Computed values

## hexagonal Zr3Ti2Si3 (P6_3/mcm)
r2SCAN results
cell volume (Z = 2): 280.3 Å³